Calculated properties

| formula | space group | method | result |
|---|---|---|---|
| La$_2$Pd$_5$Zn$_2$ | P4/mmm | DFT-r2SCAN | V$_{zz}$(Zn) -2.99 ×10²¹ V/m²; EFG asymmetry (Zn) 0.00; Zn quadrupolar coupling magnitude 8.82 MHz; highest zero-field quadrupole resonance frequency of the Zn nuclei 2.64 MHz |
| K$_4$NiBr$_6$ | R-3c | r2SCAN+U+rVV10 | V$_{zz}$(Ni) 0.006 ×10²¹ V/m²; EFG asymmetry (Ni) 0.00; Ni quadrupolar coupling magnitude 0.023 MHz; highest zero-field quadrupole resonance frequency of the Ni nuclei 0.012 MHz; V$_{zz}$(Br) 16.3 ×10²¹ V/m²; EFG asymmetry (Br) 0.17 |
| Sr$_4$RhZn$_3$ | Pmm2 | DFT-r2SCAN | V$_{zz}$(Rh) 3.55 ×10²¹ V/m²; EFG asymmetry (Rh) 0.30 |
| BaPdCu$_5$P$_2$ | P4/mmm | DFT-r2SCAN | V$_{zz}$(Ba) -4.38 ×10²¹ V/m²; EFG asymmetry (Ba) 0.00; Ba quadrupolar coupling magnitude 25.0 MHz; highest zero-field quadrupole resonance frequency of the Ba nuclei 12.5 MHz; V$_{zz}$(P) 3.46 ×10²¹ V/m²; EFG asymmetry (P) 0.00 |
| Sc$_4$P$_3$Se | Cmmm | DFT-r2SCAN | V$_{zz}$(Se) -0.92 ×10²¹ V/m²; EFG asymmetry (Se) 0.45 |
| SrIrGa$_2$ | R-3m | DFT-r2SCAN | V$_{zz}$(Sr) -2.57 ×10²¹ V/m²; EFG asymmetry (Sr) 0.00; Sr quadrupolar coupling magnitude 19.0 MHz; highest zero-field quadrupole resonance frequency of the Sr nuclei 3.16 MHz; V$_{zz}$(Ga) 13.0 ×10²¹ V/m²; EFG asymmetry (Ga) 0.00 |
| Fr2NbBr5Cl | I4mm | r2SCAN+rVV10 | V$_{zz}$(Fr) -4.99 ×10²¹ V/m²; EFG asymmetry (Fr) 0.62; V$_{zz}$(Nb) 10.4 ×10²¹ V/m²; EFG asymmetry (Nb) 0.00; Nb quadrupolar coupling magnitude 80.5 MHz; highest zero-field quadrupole resonance frequency of the Nb nuclei 13.4 MHz |
| Tl2PbGeS4 | P21/c | r2SCAN+rVV10 | V$_{zz}$(Pb) -7.54 ×10²¹ V/m²; EFG asymmetry (Pb) 0.42; V$_{zz}$(Ge) 3.55 ×10²¹ V/m²; EFG asymmetry (Ge) 0.98; Ge quadrupolar coupling magnitude 16.8 MHz; highest zero-field quadrupole resonance frequency of the Ge nuclei 2.57 MHz |